DFT results

Q: What does DFT (r2SCAN) give for AgSbAsO6 [C2/c]?
A: The bulk modulus is 114 GPa.

Task: estimate the r2SCAN+rVV10 result for InAu2Te3 [Cc].
Answer: bulk modulus 56 GPa

Q: What does PET-MAD-S 1.6 (machine-learned potential) give for CaZnAl [C2/m]?
A: The bulk modulus is 52 GPa.

Task: estimate the r2SCAN+U result for antifluorite CoLi6O4.
Answer: bulk modulus 94 GPa

Q: What does DFT (r2SCAN) give for TiTaSi [I4/mmm]?
A: The bulk modulus is 183 GPa.

Q: What does r2SCAN+rVV10 give for K2SbCl5 [P2_1/c]?
A: The bulk modulus is 18 GPa.

Task: estimate the DFT (r2SCAN) result for Be2SiP2S [I-4m2].
Answer: bulk modulus 99 GPa

Task: estimate the DFT (r2SCAN) result for Ca2CuIn [P4/mmm].
Answer: bulk modulus 40 GPa